First-principles data

Calculations on TlGe3TaO9 (P-6c2, hexagonal) with DFT (r2SCAN) yield a phonon entropy at 50 K of 50 J/(mol K), a phonon entropy at 100 K of 116 J/(mol K), a phonon entropy at 200 K of 234 J/(mol K), a phonon entropy at 298 K of 326 J/(mol K), a phonon entropy at 600 K of 529 J/(mol K) and a phonon entropy at 1000 K of 697 J/(mol K).
Calculations on Ba2CaTeO6 (Fm-3m, cubic) with DFT (r2SCAN) yield a phonon entropy at 50 K of 23 J/(mol K), a phonon entropy at 100 K of 75 J/(mol K), a phonon entropy at 200 K of 168 J/(mol K), a phonon entropy at 298 K of 242 J/(mol K), a phonon entropy at 600 K of 396 J/(mol K) and a phonon entropy at 1000 K of 518 J/(mol K).
With DFT (r2SCAN), we obtain for ScGe3 (Cmcm, orthorhombic) a phonon entropy at 50 K of 11.2 J/(mol K), a phonon entropy at 100 K of 43.2 J/(mol K), a phonon entropy at 200 K of 97.6 J/(mol K), a phonon entropy at 298 K of 134.0 J/(mol K), a phonon entropy at 600 K of 202.0 J/(mol K) and a phonon entropy at 1000 K of 252.4 J/(mol K).
Calculations on BaAu (Pnma) with DFT (r2SCAN) yield a phonon entropy at 50 K of 30.4 J/(mol K), a phonon entropy at 100 K of 60.0 J/(mol K), a phonon entropy at 200 K of 93.4 J/(mol K), a phonon entropy at 298 K of 113.0 J/(mol K), a phonon entropy at 600 K of 147.8 J/(mol K) and a phonon entropy at 1000 K of 173.2 J/(mol K).